DFT results

MnReO4 (C2/m) by r2SCAN+U → unit cell volume (Z = 4) 267.8 Å³
Co3Sn2S2 (R-3m) by AM05 → conventional cell volume (hexagonal axes) 313.1 Å³, number of atoms in the cell 21
hexagonal diamond silicon by PET-OMAD-S (machine-learned potential) → volume of the unit cell 80.12 Å³, number of atoms in the cell 4, volume per atom 20.03 Å³
Pt4NiPd3Si4 (I-42m) by GGA-PBEsol → conventional cell volume 333.9 Å³, number of atoms in the cell 24, volume per atom 13.91 Å³
B8 magnesia by AM05 → unit cell volume 39.58 Å³, number of atoms in the cell 4
Tb2OI2 (R-3m) by rev-vdW-DF2 → unit cell volume (hexagonal axes) 379.1 Å³, number of atoms in the cell 15
Sc4N (Cmce) by r²SCAN → conventional cell volume (20 atoms) 397.3 Å³, volume per atom 19.87 Å³
CrNi4 (I4/m) by MEAM (force field) → unit cell volume (10 atoms) 110.8 Å³
BaCoF4 (Cmc21) by HSE → conventional cell volume (Z = 4) 366.2 Å³
Ge5STe4 (R-3m) by GGA-PBEsol → cell volume (hexagonal axes) 727.6 Å³, number of formula units Z 3
LaPd4In2 (I4/mmm) by r2SCAN+SOC → volume of the unit cell 269.6 Å³, number of formula units Z 2, volume per atom 19.26 Å³
La6Co2Pd (P-31m) by HISS → unit cell volume 305.0 Å³, number of atoms in the cell 9
Re2Sb4O13 (P-1) by r2SCAN+rVV10 → unit cell volume (Z = 2) 591.3 Å³
Co2OTe (P3m1) by PET-OMat-S (machine-learned potential) (remark: doubtful: it relaxed to a cell whose proportions differ from the given one's by over 8%) → unit cell volume (4 atoms) 69.33 Å³
Hf2Ni3Si4 (Cmce) by MACE-MPA-0 (machine-learned potential) → unit cell volume 486.4 Å³, number of atoms in the cell 36
MoP (molybdenum phosphide) (P63/mmc) by GGA-PBEsol → cell volume V (Z = 4) 113.3 Å³
SrH2 (P63/mmc) by r2SCANh → unit cell volume (6 atoms) 83.16 Å³
Cu2SiO3(SeO3) (P21/c) by r2SCAN+rVV10 → volume of the unit cell (Z = 4) 485.2 Å³
cristobalite-type PNO (I212121) by PET-OMat-S (machine-learned potential) → unit cell volume (12 atoms) 155.6 Å³
CoPd3 (I4/mmm) by PET-OMat-S (machine-learned potential) → unit cell volume 115.1 Å³, number of atoms in the cell 8
Pb5Mn3O12 (R3) by r2SCAN+U → conventional cell volume (hexagonal axes, Z = 3) 805.8 Å³, volume per atom 13.43 Å³
MgCo3V4O12 (C2/m) by PBE+U → cell volume V 407.6 Å³, number of atoms in the cell 40
YFeIn (C2/m) by r²SCAN → unit cell volume 261.6 Å³, number of atoms in the cell 12, volume per atom 21.80 Å³
BaAu2PbTe4 (I222) by PET-MAD-S 1.6 (machine-learned potential) → unit cell volume 558.9 Å³, number of formula units Z 2, volume per atom 34.93 Å³
ordered GaSb0.25P0.75 (P-43m) by PET-MAD-S 1.6 (machine-learned potential) → volume of the unit cell 177.9 Å³, number of atoms in the cell 8
Mn2Fe5GaN8 (I-4m2) by r²SCAN → unit cell volume 353.6 Å³, number of atoms in the cell 32
CaAuGa2Al (Imm2) by r²SCAN → unit cell volume 196.3 Å³, number of formula units Z 2
Mo2C (R-3m) by r2SCAN+rVV10 → unit cell volume (hexagonal axes, 9 atoms) 111.0 Å³
Sn2Ge3Se5 (C2/m) by GGA-PBE → unit cell volume 493.1 Å³, number of formula units Z 2
AlIn3N4 (P-43m) by PET-MAD-S 1.6 (machine-learned potential) → unit-cell volume (8 atoms) 112.9 Å³
AgCu2Sn (P21/m) by GGA-PBE → cell volume V 130.2 Å³, number of formula units Z 2
wurtzite CuI (P63mc) by CHGNet 0.3.0+D3(BJ) (machine-learned potential) → volume of the unit cell 106.5 Å³, number of formula units Z 2